DFT results

CuVS2 [P63/mmc]; r2SCAN shifted to the HSE06 gap; calculated blueshift of the absorption onset from the bandgap 0.01 eV; direct optical absorption onset E_onset at 10 μm⁻¹ 1.07 eV; direct contribution to the absorption coefficient at 589 nm 32 per μm; η_max of an ideal 0.5 μm thick solar cell (direct transitions only) 19.2 %
Cd₂O₈Pd₃ [R-3m]; r2SCAN shifted to the HSE06 gap; calculated blueshift of the absorption onset from the bandgap 0.20 eV; direct optical absorption onset E_onset at 10 μm⁻¹ 3.32 eV; direct contribution to the absorption coefficient at 589 nm 0.00 per μm; η_max of an ideal 0.5 μm thick solar cell (direct transitions only) 6.5 %
Ba₂Cu₂S₅Zr [C2/m]; r2SCAN shifted to the HSE06 gap; calculated blueshift of the absorption onset from the bandgap 0.29 eV; direct optical absorption onset E_onset at 10 μm⁻¹ 2.63 eV; direct contribution to the absorption coefficient at 589 nm 2.5 per μm; η_max of an ideal 0.5 μm thick solar cell (direct transitions only) 21.8 %
Pu₃Rb₃S₈U [R-3m]; r2SCAN+rVV10 shifted to the HSE06 gap; calculated blueshift of the absorption onset from the bandgap 0.06 eV; direct optical absorption onset E_onset at 10 μm⁻¹ 2.67 eV; direct contribution to the absorption coefficient at 589 nm 0.00 per μm; η_max of an ideal 0.5 μm thick solar cell (direct transitions only) 16.6 %
RbRh₅S₈ [C2/m]; r2SCAN shifted to the HSE06 gap; calculated blueshift of the absorption onset from the bandgap 0.32 eV; direct optical absorption onset E_onset at 10 μm⁻¹ 1.81 eV; direct contribution to the absorption coefficient at 589 nm 22 per μm; η_max of an ideal 0.5 μm thick solar cell (direct transitions only) 21.9 %
C16H14BrCuN2O [P-1]; r2SCAN+rVV10 shifted to the HSE06 gap; calculated blueshift of the absorption onset from the bandgap 0.05 eV; direct optical absorption onset E_onset at 10 μm⁻¹ 2.18 eV; direct contribution to the absorption coefficient at 589 nm 0.22 per μm; η_max of an ideal 0.5 μm thick solar cell (direct transitions only) 18.9 %
HgGeI2 [R3m]; r2SCAN+rVV10 shifted to the HSE06 gap; calculated blueshift of the absorption onset from the bandgap 0.23 eV; direct optical absorption onset E_onset at 10 μm⁻¹ 2.85 eV; direct contribution to the absorption coefficient at 589 nm 0.00 per μm; η_max of an ideal 0.5 μm thick solar cell (direct transitions only) 12.1 %
Br₅IMoRb₂ [I4mm]; r2SCAN+U+rVV10 shifted to the HSE06 gap; calculated blueshift of the absorption onset from the bandgap 0.65 eV; direct optical absorption onset E_onset at 10 μm⁻¹ 2.12 eV; direct contribution to the absorption coefficient at 589 nm 8.2 per μm; η_max of an ideal 0.5 μm thick solar cell (direct transitions only) 17.3 %
As₂AuCuRb₄ [C2/m]; r2SCAN+rVV10 shifted to the HSE06 gap; calculated blueshift of the absorption onset from the bandgap 0.50 eV; direct optical absorption onset E_onset at 10 μm⁻¹ 2.46 eV; direct contribution to the absorption coefficient at 589 nm 0.49 per μm; η_max of an ideal 0.5 μm thick solar cell (direct transitions only) 18.3 %
AlBi₂BrS₄ [C2/m]; r2SCAN+rVV10 shifted to the HSE06 gap; calculated blueshift of the absorption onset from the bandgap 0.23 eV; direct optical absorption onset E_onset at 10 μm⁻¹ 3.23 eV; direct contribution to the absorption coefficient at 589 nm 0.00 per μm; η_max of an ideal 0.5 μm thick solar cell (direct transitions only) 8.1 %
BiLiS₂ [R-3m]; r2SCAN shifted to the HSE06 gap with spin–orbit coupling; calculated blueshift of the absorption onset from the bandgap 0.10 eV; direct optical absorption onset E_onset at 10 μm⁻¹ 2.15 eV; direct contribution to the absorption coefficient at 589 nm 8.1 per μm; η_max of an ideal 0.5 μm thick solar cell (direct transitions only) 29.7 %
BeNa₃O₃ [P2₁/c]; r2SCAN shifted to the HSE06 gap; calculated blueshift of the absorption onset from the bandgap 0.03 eV; direct optical absorption onset E_onset at 10 μm⁻¹ 2.55 eV; direct contribution to the absorption coefficient at 589 nm 0.00 per μm; η_max of an ideal 0.5 μm thick solar cell (direct transitions only) 15.8 %
CuLu₂RbSSe₃ [Cmcm]; r2SCAN shifted to the HSE06 gap; calculated blueshift of the absorption onset from the bandgap 0.33 eV; direct optical absorption onset E_onset at 10 μm⁻¹ 3.51 eV; direct contribution to the absorption coefficient at 589 nm 0.012 per μm; η_max of an ideal 0.5 μm thick solar cell (direct transitions only) 11.4 %
C₅H₃CuIN₃S [P2₁/c]; r2SCAN+rVV10 shifted to the HSE06 gap; calculated blueshift of the absorption onset from the bandgap 0.13 eV; direct optical absorption onset E_onset at 10 μm⁻¹ 3.97 eV; direct contribution to the absorption coefficient at 589 nm 0.00 per μm; η_max of an ideal 0.5 μm thick solar cell (direct transitions only) 10.9 %
BiMgRuO6 [P-31c]; r2SCAN shifted to the HSE06 gap; calculated blueshift of the absorption onset from the bandgap 0.15 eV; direct optical absorption onset E_onset at 10 μm⁻¹ 2.13 eV; direct contribution to the absorption coefficient at 589 nm 7.6 per μm; η_max of an ideal 0.5 μm thick solar cell (direct transitions only) 22.7 %
BiEu₂Na₃Sb₂Sr [Amm2]; r2SCAN+rVV10 shifted to the HSE06 gap; calculated blueshift of the absorption onset from the bandgap 0.00 eV; direct contribution to the absorption coefficient at 589 nm 13 per μm; η_max of an ideal 0.5 μm thick solar cell (direct transitions only) 33.0 %